Compound	Symmetry	Functional	Result
BeHfSi	#194	GGA-PBEsol	unit cell volume (Z = 2) 82.83 Å³; volume per atom 13.81 Å³
SiSn	Fm-3m	LDA	unit cell volume 172.4 Å³; number of formula units Z 4
Hf4Ti2Si3Ge	#38	r²SCAN	unit cell volume (20 atoms) 346.1 Å³
BaMg3Ga2	#12	r²SCAN	unit cell volume (Z = 4) 613.5 Å³
body-centered cubic Ni	-	GGA-PBEsol	unit cell volume (2 atoms) 20.91 Å³
Y2GeO4S	#57	HSE	unit cell volume (Z = 4) 464.6 Å³; volume per atom 14.52 Å³
Au9HgSn2	#5	r²SCAN	unit cell volume 451.5 Å³; number of atoms in the cell 24
Sr2LuTa3O11	#176	HSE	unit cell volume 428.4 Å³; number of atoms in the cell 34
LaY4	R-3m	r²SCAN	unit cell volume (hexagonal axes) 514.8 Å³; number of formula units Z 3
C4H3ON	P-1	r2SCAN+rVV10	unit cell volume (Z = 2) 156.6 Å³; volume per atom 8.700 Å³
face-centered cubic Pb	-	r2SCAN+rVV10	unit cell volume 122.1 Å³; number of atoms in the cell 4; volume per atom 30.53 Å³
Mg2GeO4	Cmc21	SCAN+rVV10	unit cell volume 259.3 Å³; number of atoms in the cell 28; volume per atom 9.259 Å³
Bi3SbSe2Te4	#160	SevenNet-l3i5+D3(BJ) (machine-learned potential)	unit cell volume (hexagonal axes, 30 atoms) 928.8 Å³
La4IrCu2Si3HBr	P3m1	r²SCAN	unit cell volume (12 atoms) 260.0 Å³
Rb2Pu3Se6	C2/m	r2SCAN+rVV10	unit cell volume (22 atoms) 742.7 Å³
CsRb3Na4Se2Te2	#107	GGA-PBEsol	unit cell volume 815.1 Å³; number of formula units Z 2
WNbRuCu	#10	BEEF-vdW	unit cell volume (4 atoms) 60.41 Å³
MgCuAs	Cmmm	r²SCAN	unit cell volume 863.5 Å³; number of formula units Z 16; volume per atom 17.99 Å³
RuRhPt4Al6	#139	PET-OMat-S (machine-learned potential)	unit cell volume (Z = 2) 344.5 Å³
LiIrSe2	#164	r2SCAN+D3(BJ)-ATM	unit cell volume (Z = 1) 71.10 Å³
ferroelectric LiNbO3	-	PET-MAD-S 1.6 (machine-learned potential)	unit cell volume (hexagonal axes, 30 atoms) 315.8 Å³; volume per atom 10.53 Å³
ZrTiPd2Cu2In2	#115	vdW-DF3-opt2	unit cell volume 130.8 Å³; number of formula units Z 1
HfTaMo4	#216	GGA-PBE	unit cell volume (Z = 4) 422.9 Å³
Na2CoGaO4	C2/m	GGA-PBEsol	unit cell volume 156.4 Å³; number of atoms in the cell 16